First-principles data

Hf2Zr2S7Se (#156), phosphorus substituting for sulfur (P_S) (site 1 of 7), 1 out of 28; r²SCAN+D3(BJ)-ATM; highest spin moment of any atom: 0.330 μB
CdIr2Sn2 (#164), (0001) plane strained biaxially by +2%; HISS; lowest optical phonon frequency at Γ (imaginary shown as negative): 72.58 cm^-1
Ti5ZnIn2 (#139); r²SCAN; DOS(EF): 0.90 per eV per atom
LiYCdCl6 (#163); r²SCAN+rVV10; shortest Cd–Cl bond length: 2.63 angstrom; shortest Li–Cl bond length: 2.63 angstrom; shortest Y–Cl bond length: 2.64 angstrom
Ge(BF4)2 (C2/m); r²SCAN+rVV10; n-type DOS effective mass: 2.6 m_e; effective DOS Nc (T = 300 K): 1e+20 cm^-3; energy difference between the first and second conduction bands: 0.54 eV; mh*: 3.1 m_e; valence band DOS mass: 7.7 m_e; VB effective density of states at 300 K: 5.4e+20 cm^-3
LaCuIn (P-62m); r²SCAN; plasma frequency: 2.6 eV; Fermi velocity vF (rms): 0.34 ×10⁶ m/s; total DOS at the Fermi level (both spins): 0.52 per eV per atom; electron–phonon coupling constant λ: 0.37; transport electron-phonon coupling constant: 0.40; median phonon energy weighted by α_tr²F(ω)/ω: 9.8 meV
CaSn2GeTe4 (P2/m); r²SCAN+rVV10; mean Ca Bader volume: 14.6 Å3; mean Sn Bader volume: 25.5 Å3; mean Ge Bader volume: 21.5 Å3; mean Te Bader volume: 39.6 Å3
orthorhombic manganese germanium nitride, calculated at 300 K; r²SCAN; median MFP of heat-carrying phonons: 230 nm; median vg (heat carriers): 3.4 km s⁻¹; thermal-conductivity-weighted median phonon lifetime: 66 ps
BiCoSeO6 (P-31c), (10-10) surface, ending in Co (out of CoSe) over half a plane of O, half a plane of O, Se (out of CoSe) and Bi2O4, from the bulk band edges; HSE06; surface electron affinity: 4.05 eV
cubic strontium titanate (#221); LDA; bulk elastic modulus: 202 GPa; vs lab value: bulk modulus 174.1 GPa (adiabatic)
Zr5N6 (#164); r²SCAN; magnetization M: 0.00 Bohr magnetons per atom
PtSbSe (#156); r²SCAN; intensity reflection coefficient at 450 nm: 61 %; intensity reflection coefficient at 550 nm: 65 %; intensity reflection coefficient at 633 nm: 59 %; intensity reflection coefficient at 650 nm: 59 %